DFT results

| formula | space group | system | method | result |
|---|---|---|---|---|
| CaYIrRh3 | R3m, #160 | [0001], [1-100] shear strain component = +2.4% | HSEsol | density of states within about 0.2 eV of the Fermi level 0.571 states/eV per atom; energy relative to the unstrained cell 1.870 meV/atom; shear stress 1.444 GPa |
| LaPt2Cu3 | Cmmm, #65 | - | DFT (r2SCAN) | field gradient Vzz (La) 7.13 ×10²¹ V/m²; field gradient's asymmetry (La) 0.89; quadrupole coupling size (La) 35.5 MHz; highest NQR line (La) 6.96 MHz |